With DFT-r2SCAN, we obtain for BaLu3 (P4/mmm) a volume of the conventional unit cell (4 atoms) of 139.0 Å³.